formula & space group & theory & result \\
\hline
ZrNi2In5 & I4/mmm, No. 139 & PBEsol+DMFT & electronic specific heat coefficient 8.200 mJ/(mol K²) \\
Ti3TcZn2 & P4/mmm & r2SCAN & energy above the convex hull 5 meV/atom; cohesive energy E_c 4.26 eV/atom; total density of states (TDOS) at E_F 0.55 per eV per atom; bare linear specific-heat coefficient γ_b 7.86 mJ/(mol K²); density 6.78 g/cc \\
La2Ni2Ga & C2/c & r2SCAN & energy above the convex hull 13 meV/atom; cohesive energy E_c 4.46 eV/atom; total density of states (TDOS) at E_F 0.68 per eV per atom; bare linear specific-heat coefficient γ_b 8.05 mJ/(mol K²); density 7.55 g/cc \\
Pt8In2As & P4/mmm & r2SCAN, harmonic, at constant volume & lattice specific heat at 298 K in the harmonic approximation (r2SCAN) 266 J/(mol K) \\